Computed values

[r2SCAN meta-GGA] FePZr (space group Pnma, orthorhombic), (100) face, Fe-terminated, with P beneath and, on the other side, Zr-terminated, with Zr beneath: mean surface energy = 2.28 J/m², mean tensile surface stress averaged over directions = 2.0 N/m
[r2SCAN meta-GGA] Cu4Ge2Zr3 (space group P-62m, hexagonal), (11-20) face, terminated by 2 Cu, with CuGe2 beneath and, on the other side, Cu-terminated, with 2 Zr beneath: mean surface energy = 1.89 J/m², mean tensile surface stress averaged over directions = 1.5 N/m